{"compound": "francium selenide (Fr2Se2)", "space_group": "Immm", "method": "r²SCAN+rVV10", "main component Vzz of the EFG tensor at Fr [×10²¹ V/m²]": -6.66, "EFG asymmetry parameter η at the Fr site": 0.73, "main component Vzz of the EFG tensor at Se [×10²¹ V/m²]": 61.1, "EFG asymmetry parameter η at the Se site": 0.03}
{"compound": "Ac3GeSe2", "space_group": "Immm", "method": "r²SCAN+rVV10", "main component Vzz of the EFG tensor at Ge [×10²¹ V/m²]": 2.82, "EFG asymmetry parameter η at the Ge site": 0.76, "magnitude of CQ(Ge) [MHz]": 13.4, "highest zero-field quadrupole resonance frequency of the Ge nuclei [MHz]": 2.12, "main component Vzz of the EFG tensor at Se [×10²¹ V/m²]": -1.38, "EFG asymmetry parameter η at the Se site": 0.94}
{"compound": "vanadium iridium silicide (V2IrSi)", "space_group": "Immm", "method": "DFT (r2SCAN)", "main component Vzz of the EFG tensor at V [×10²¹ V/m²]": -3.38, "EFG asymmetry parameter η at the V site": 0.91, "magnitude of CQ(V) [MHz]": 4.25, "highest zero-field quadrupole resonance frequency of the V nuclei [MHz]": 0.830, "EFG asymmetry parameter η at the Si site": 0.97}
{"compound": "intermetallic Hf2ZnGa3", "space_group": "Cmmm", "method": "DFT (r2SCAN)", "main component Vzz of the EFG tensor at Hf [×10²¹ V/m²]": 8.67, "EFG asymmetry parameter η at the Hf site": 0.56, "magnitude of CQ(Hf) [MHz]": 707, "highest zero-field quadrupole resonance frequency of the Hf nuclei [MHz]": 146, "main component Vzz of the EFG tensor at Zn [×10²¹ V/m²]": 4.57, "EFG asymmetry parameter η at the Zn site": 0.13}
{"compound": "intermetallic Ag2Au3Sn", "space_group": "Cmmm", "method": "DFT (r2SCAN)", "main component Vzz of the EFG tensor at Ag [×10²¹ V/m²]": -2.27, "EFG asymmetry parameter η at the Ag site": 0.20, "main component Vzz of the EFG tensor at Sn [×10²¹ V/m²]": -2.85, "EFG asymmetry parameter η at the Sn site": 0.29}
{"compound": "Sc2MoAl3", "space_group": "R-3m", "method": "DFT (r2SCAN)", "main component Vzz of the EFG tensor at Sc [×10²¹ V/m²]": 2.77, "EFG asymmetry parameter η at the Sc site": 0.00, "magnitude of CQ(Sc) [MHz]": 14.7, "highest zero-field quadrupole resonance frequency of the Sc nuclei [MHz]": 3.16, "main component Vzz of the EFG tensor at Mo [×10²¹ V/m²]": 1.81, "EFG asymmetry parameter η at the Mo site": 0.01}
{"compound": "CaAgGa2", "space_group": "Cmcm", "method": "DFT (r2SCAN)", "main component Vzz of the EFG tensor at Ca [×10²¹ V/m²]": 0.93, "EFG asymmetry parameter η at the Ca site": 0.19, "magnitude of CQ(Ca) [MHz]": 0.917, "highest zero-field quadrupole resonance frequency of the Ca nuclei [MHz]": 0.196, "main component Vzz of the EFG tensor at Ag [×10²¹ V/m²]": -3.96, "EFG asymmetry parameter η at the Ag site": 0.66}
{"compound": "weberite-type O7Sm3Ta", "space_group": "Cmcm", "method": "DFT (r2SCAN)", "main component Vzz of the EFG tensor at Ta [×10²¹ V/m²]": 30.7, "EFG asymmetry parameter η at the Ta site": 0.44, "magnitude of CQ(Ta) [MHz]": 2356, "highest zero-field quadrupole resonance frequency of the Ta nuclei [MHz]": 495}
{"compound": "calcium zinc indium bromide (CaZnInBr5)", "space_group": "C2/c", "method": "r²SCAN+rVV10", "main component Vzz of the EFG tensor at Ca [×10²¹ V/m²]": -2.32, "EFG asymmetry parameter η at the Ca site": 0.12, "magnitude of CQ(Ca) [MHz]": 2.28, "highest zero-field quadrupole resonance frequency of the Ca nuclei [MHz]": 0.489, "main component Vzz of the EFG tensor at Zn [×10²¹ V/m²]": -1.29, "EFG asymmetry parameter η at the Zn site": 0.24}
{"compound": "Ge2KO6Tl", "space_group": "C2/c", "method": "DFT (r2SCAN)", "main component Vzz of the EFG tensor at Ge [×10²¹ V/m²]": -7.56, "EFG asymmetry parameter η at the Ge site": 0.30, "magnitude of CQ(Ge) [MHz]": 35.8, "highest zero-field quadrupole resonance frequency of the Ge nuclei [MHz]": 5.93}
{"compound": "rubidium chromium iodide (RbCrI3)", "space_group": "C2/c", "method": "r²SCAN+U+rVV10", "main component Vzz of the EFG tensor at Rb [×10²¹ V/m²]": -1.82, "EFG asymmetry parameter η at the Rb site": 0.88, "magnitude of CQ(Rb) [MHz]": 5.88, "highest zero-field quadrupole resonance frequency of the Rb nuclei [MHz]": 3.30}
{"compound": "W5Mo", "space_group": "C2/m", "method": "DFT (r2SCAN)", "main component Vzz of the EFG tensor at Mo [×10²¹ V/m²]": -0.42, "EFG asymmetry parameter η at the Mo site": 0.95, "magnitude of CQ(Mo) [MHz]": 0.221, "highest zero-field quadrupole resonance frequency of the Mo nuclei [MHz]": 0.059}